First-principles data

## NbSi in Cmcm, (010) surface
RPBE results
remark: on (010), next to Nb and Si
RPBE energy barrier for dissociative chemisorption of N$_2$(g): 1.88 eV
ΔE‡(N$_2$* dissociation, RPBE): 2.51 eV
RPBE transition-state energy for N$_2$ dissociation: 1.882 eV
RPBE dissociative adsorption energy of N$_2$ (adjacent fragments): 0.00 eV